Computed values

Crystal & Space group & System & Functional & Remark & Result \\
\hline
BaSrMgWO6 & F-43m & holes & HSE06 + SOC & - & Seebeck coefficient at 900 K (doping 1e+18 per cm³) 847 μV/K; Seebeck coefficient at 900 K (doping 1e+19 per cm³) 649 μV/K; Seebeck coefficient at 900 K (doping 1e+20 per cm³) 451 μV/K; Seebeck coefficient at 900 K (doping 1e+21 per cm³) 253 μV/K \\
potassium thiotellurite & P21/c, #14 & valence-band holes & r²SCAN + SOC & The holes are so heavy that they may hop rather than move in bands, which the calculation assumes & Seebeck coefficient at 900 K (doping 1e+18 per cm³) 824 μV/K; Seebeck coefficient at 900 K (doping 1e+19 per cm³) 626 μV/K; Seebeck coefficient at 900 K (doping 1e+20 per cm³) 427 μV/K; Seebeck coefficient at 900 K (doping 1e+21 per cm³) 229 μV/K \\
low-temperature monoclinic BaBiO3 & P21/c & holes & r²SCAN + SOC & The undoped crystal's own electrons and holes change the coefficient by 10 μV/K or more up to 10¹⁸ per cm³ at 300 K, up to 10²⁰ at 600 K and up to 10²⁰ at 900 K, and the second set's often at heavier doping and lower temperature too. Those values, of which some even have their sign reversed, hang on the gap, and on giving electrons and holes the same relaxation time. r2SCAN usually makes a gap too narrow. HSE06 gives these bands a gap of 0.60 eV & Seebeck coefficient at 900 K (doping 1e+18 per cm³) -51 μV/K; Seebeck coefficient at 900 K (doping 1e+19 per cm³) -16 μV/K; Seebeck coefficient at 900 K (doping 1e+20 per cm³) 214 μV/K; Seebeck coefficient at 900 K (doping 1e+21 per cm³) 135 μV/K \\
KCuO & I4/mmm & holes & r²SCAN + SOC & The undoped crystal's own electrons and holes change the coefficient by 10 μV/K or more up to 10¹⁸ per cm³ at 900 K, and the second set's often at heavier doping and lower temperature too. Those values hang on the gap, and on giving electrons and holes the same relaxation time. r2SCAN usually makes a gap too narrow; The holes are so heavy that they may hop rather than move in bands, which the calculation assumes & Seebeck coefficient at 900 K (doping 1e+18 per cm³) 769 μV/K; Seebeck coefficient at 900 K (doping 1e+19 per cm³) 592 μV/K; Seebeck coefficient at 900 K (doping 1e+20 per cm³) 394 μV/K; Seebeck coefficient at 900 K (doping 1e+21 per cm³) 194 μV/K \\
HgGeSe & P3m1, #156 & valence-band holes & r²SCAN + SOC & The undoped crystal's own electrons and holes change the coefficient by 10 μV/K or more up to 10¹⁹ per cm³ at 300 K, up to 10²⁰ at 600 K and up to 10²⁰ at 900 K, and the second set's often at heavier doping and lower temperature too. Those values, of which some even have their sign reversed, hang on the gap, and on giving electrons and holes the same relaxation time. r2SCAN usually makes a gap too narrow. HSE06 gives these bands a gap of 0.20 eV & Seebeck coefficient at 900 K (doping 1e+18 per cm³) -46 μV/K; Seebeck coefficient at 900 K (doping 1e+19 per cm³) -24 μV/K; Seebeck coefficient at 900 K (doping 1e+20 per cm³) 118 μV/K; Seebeck coefficient at 900 K (doping 1e+21 per cm³) 61 μV/K \\
Ba2GeSe4 & P21/m, #11 & electron carriers & r²SCAN + SOC & - & Seebeck coefficient at 900 K (doping 1e+18 per cm³) -633 μV/K; Seebeck coefficient at 900 K (doping 1e+19 per cm³) -436 μV/K; Seebeck coefficient at 900 K (doping 1e+20 per cm³) -245 μV/K; Seebeck coefficient at 900 K (doping 1e+21 per cm³) -80 μV/K \\
BaMg(SO4)2 & R-3, #148 & electron carriers & HSE06 + SOC & - & Seebeck coefficient at 900 K (doping 1e+18 per cm³) -561 μV/K; Seebeck coefficient at 900 K (doping 1e+19 per cm³) -365 μV/K; Seebeck coefficient at 900 K (doping 1e+20 per cm³) -188 μV/K; Seebeck coefficient at 900 K (doping 1e+21 per cm³) -97 μV/K \\
thallium cadmium chloride & Pnma, #62 & electron carriers & HSE06 + SOC & - & Seebeck coefficient at 900 K (doping 1e+18 per cm³) -635 μV/K; Seebeck coefficient at 900 K (doping 1e+19 per cm³) -436 μV/K; Seebeck coefficient at 900 K (doping 1e+20 per cm³) -239 μV/K; Seebeck coefficient at 900 K (doping 1e+21 per cm³) -72 μV/K \\
CaCdSn & P-62m & holes & HSE06 + SOC & - & Seebeck coefficient at 900 K (doping 1e+18 per cm³) -87 μV/K; Seebeck coefficient at 900 K (doping 1e+19 per cm³) -85 μV/K; Seebeck coefficient at 900 K (doping 1e+20 per cm³) -62 μV/K; Seebeck coefficient at 900 K (doping 1e+21 per cm³) 54 μV/K \\
Mg3HgSe4 & Pmn21, #31 & valence-band holes & HSE06 + SOC & - & Seebeck coefficient at 900 K (doping 1e+18 per cm³) 714 μV/K; Seebeck coefficient at 900 K (doping 1e+19 per cm³) 516 μV/K; Seebeck coefficient at 900 K (doping 1e+20 per cm³) 320 μV/K; Seebeck coefficient at 900 K (doping 1e+21 per cm³) 139 μV/K \\
LuVO4 & Cmcm & electrons & HSE06 + SOC & - & Seebeck coefficient at 900 K (doping 1e+18 per cm³) -692 μV/K; Seebeck coefficient at 900 K (doping 1e+19 per cm³) -494 μV/K; Seebeck coefficient at 900 K (doping 1e+20 per cm³) -300 μV/K; Seebeck coefficient at 900 K (doping 1e+21 per cm³) -134 μV/K \\
La2GeI2 & R-3m, #166 & electron carriers & r²SCAN + SOC & The undoped crystal's own electrons and holes change the coefficient by 10 μV/K or more up to 10¹⁹ per cm³ at 600 K and up to 10²⁰ at 900 K, and the second set's often at heavier doping and lower temperature too. Those values hang on the gap, and on giving electrons and holes the same relaxation time. r2SCAN usually makes a gap too narrow. HSE06 gives these bands a gap of 0.60 eV & Seebeck coefficient at 900 K (doping 1e+18 per cm³) -218 μV/K; Seebeck coefficient at 900 K (doping 1e+19 per cm³) -266 μV/K; Seebeck coefficient at 900 K (doping 1e+20 per cm³) -278 μV/K; Seebeck coefficient at 900 K (doping 1e+21 per cm³) -100 μV/K \\
Cu2MgSn3S8 & R-3m & electrons & r²SCAN + SOC & The undoped crystal's own electrons and holes change the coefficient by 10 μV/K or more up to 10¹⁹ per cm³ at 900 K, and the second set's often at heavier doping and lower temperature too. Those values hang on the gap, and on giving electrons and holes the same relaxation time. r2SCAN usually makes a gap too narrow. HSE06 gives these bands a gap of 1.40 eV & Seebeck coefficient at 900 K (doping 1e+18 per cm³) -334 μV/K; Seebeck coefficient at 900 K (doping 1e+19 per cm³) -427 μV/K; Seebeck coefficient at 900 K (doping 1e+20 per cm³) -272 μV/K; Seebeck coefficient at 900 K (doping 1e+21 per cm³) -103 μV/K \\
BiSiTe3 & P-31m, #162 & valence-band holes & r²SCAN + SOC & The undoped crystal's own electrons and holes change the coefficient by 10 μV/K or more up to 10¹⁹ per cm³ at 600 K and up to 10¹⁹ at 900 K, and the second set's often at heavier doping and lower temperature too. Those values, of which some even have their sign reversed, hang on the gap, and on giving electrons and holes the same relaxation time. r2SCAN usually makes a gap too narrow. HSE06 gives these bands a gap of 0.34 eV & Seebeck coefficient at 900 K (doping 1e+18 per cm³) -39 μV/K; Seebeck coefficient at 900 K (doping 1e+19 per cm³) 154 μV/K; Seebeck coefficient at 900 K (doping 1e+20 per cm³) 240 μV/K; Seebeck coefficient at 900 K (doping 1e+21 per cm³) 100 μV/K \\
orthorhombic lead zirconate & - & valence-band holes & r²SCAN + SOC & - & Seebeck coefficient at 900 K (doping 1e+18 per cm³) 703 μV/K; Seebeck coefficient at 900 K (doping 1e+19 per cm³) 505 μV/K; Seebeck coefficient at 900 K (doping 1e+20 per cm³) 308 μV/K; Seebeck coefficient at 900 K (doping 1e+21 per cm³) 125 μV/K \\
spinel MgGa2O4 & Fd-3m & electrons & HSE06 + SOC & - & Seebeck coefficient at 900 K (doping 1e+18 per cm³) -486 μV/K; Seebeck coefficient at 900 K (doping 1e+19 per cm³) -291 μV/K; Seebeck coefficient at 900 K (doping 1e+20 per cm³) -119 μV/K \\
zinc disulfide & Pa-3, #205 & electron carriers & HSE06 + SOC & - & Seebeck coefficient at 900 K (doping 1e+18 per cm³) -735 μV/K; Seebeck coefficient at 900 K (doping 1e+19 per cm³) -536 μV/K; Seebeck coefficient at 900 K (doping 1e+20 per cm³) -340 μV/K; Seebeck coefficient at 900 K (doping 1e+21 per cm³) -157 μV/K \\
CdSnSbAs & I212121, #24 & valence-band holes & HSE06 + SOC & - & Seebeck coefficient at 900 K (doping 1e+18 per cm³) -52 μV/K; Seebeck coefficient at 900 K (doping 1e+19 per cm³) 66 μV/K; Seebeck coefficient at 900 K (doping 1e+20 per cm³) 186 μV/K; Seebeck coefficient at 900 K (doping 1e+21 per cm³) 82 μV/K \\
davidlloydite (Zn3(AsO4)2·4H2O) & - & electron carriers & r²SCAN + SOC & - & Seebeck coefficient at 900 K (doping 1e+18 per cm³) -529 μV/K; Seebeck coefficient at 900 K (doping 1e+19 per cm³) -332 μV/K; Seebeck coefficient at 900 K (doping 1e+20 per cm³) -152 μV/K \\
NaCl-type praseodymium bismuthide & - & electron carriers & DFT-HSE06 & - & Seebeck coefficient at 900 K (doping 1e+18 per cm³) -10 μV/K; Seebeck coefficient at 900 K (doping 1e+19 per cm³) -10 μV/K; Seebeck coefficient at 900 K (doping 1e+20 per cm³) -12 μV/K; Seebeck coefficient at 900 K (doping 1e+21 per cm³) -26 μV/K \\
Hf3ZrO8 & P-1 & electrons & r²SCAN + SOC & - & Seebeck coefficient at 900 K (doping 1e+18 per cm³) -743 μV/K; Seebeck coefficient at 900 K (doping 1e+19 per cm³) -545 μV/K; Seebeck coefficient at 900 K (doping 1e+20 per cm³) -348 μV/K; Seebeck coefficient at 900 K (doping 1e+21 per cm³) -164 μV/K \\
LaAgSb2 & P4/nmm, #129 & valence-band holes & r²SCAN + SOC & The undoped crystal's own electrons and holes change the coefficient by 10 μV/K or more up to 10²¹ per cm³ at 300 K, up to 10²¹ at 600 K and up to 10²¹ at 900 K, and the second set's often at heavier doping and lower temperature too. Those values, of which some even have their sign reversed, hang on the overlap, and on giving electrons and holes the same relaxation time. r2SCAN can close a real gap & Seebeck coefficient at 900 K (doping 1e+21 per cm³) -39 μV/K \\
La2Hf2O5S2 & I4/mmm & holes & HSE06 + SOC & - & Seebeck coefficient at 900 K (doping 1e+18 per cm³) 674 μV/K; Seebeck coefficient at 900 K (doping 1e+19 per cm³) 476 μV/K; Seebeck coefficient at 900 K (doping 1e+20 per cm³) 285 μV/K; Seebeck coefficient at 900 K (doping 1e+21 per cm³) 139 μV/K \\
orthorhombic BaCu2S2 & - & electron carriers & r²SCAN + SOC & - & Seebeck coefficient at 900 K (doping 1e+18 per cm³) -674 μV/K; Seebeck coefficient at 900 K (doping 1e+19 per cm³) -478 μV/K; Seebeck coefficient at 900 K (doping 1e+20 per cm³) -281 μV/K; Seebeck coefficient at 900 K (doping 1e+21 per cm³) -91 μV/K \\